Simulation summary

Q: What does r²SCAN+rVV10 give for InGa₂AsP₂ (space group Imm2, #44)?
A: The volume of the conventional unit cell (Z = 2) is 270.8 Å³.

Task: estimate the r²SCAN+rVV10 result for VO₂ (space group P6₃/mmc, #194).
Answer: volume of the conventional unit cell 61.26 Å³ and number of atoms in the cell 6

Task: estimate the LDA result for WSeTe (space group P63mc).
Answer: volume of the conventional unit cell (Z = 2) 130.3 Å³

Q: What does EAM (force field) give for Pt₂AgCu₃ (space group P4/mmm, #123) (remark: doubtful: it relaxed to a cell whose proportions differ from the given one's by over 8%)?
A: The volume of the conventional unit cell (6 atoms) is 80.59 Å³.

Task: estimate the HSE06 result for HgSe (space group R3m, #160).
Answer: volume of the conventional unit cell (hexagonal axes, Z = 9) 531.0 Å³ and volume per atom 29.50 Å³

Q: What does r²SCAN+rVV10 give for LuBiSnO₆ (space group Pna2₁, #33)?
A: The volume of the conventional unit cell (36 atoms) is 454.7 Å³.

Q: What does r²SCAN give for Hf₂Ti₃N₄ (space group P3̄m1, #164)?
A: The volume of the conventional unit cell is 103.2 Å³ and the number of atoms in the cell is 9.

Task: estimate the GGA-PBEsol result for Hf₂MnIr (space group Fm3̄m, #225).
Answer: volume of the conventional unit cell (Z = 4) 257.1 Å³

Task: estimate the r²SCAN result for Lu₂ZrO₅ (space group Cmcm, #63).
Answer: volume of the conventional unit cell (Z = 4) 478.4 Å³

Q: What does GGA-PBEsol give for Zr₃Au₂In (space group P4/mmm, #123)?
A: The volume of the conventional unit cell (6 atoms) is 118.3 Å³.

Task: estimate the PET-OMat-S (machine-learned potential) result for Mn₂Fe₂Pt₄Ni₅ (space group Cm, #8).
Answer: volume of the conventional unit cell (Z = 2) 338.4 Å³ and volume per atom 13.02 Å³

Task: estimate the PW91 result for sinoite (Si₂N₂O).
Answer: volume of the conventional unit cell (20 atoms) 242.6 Å³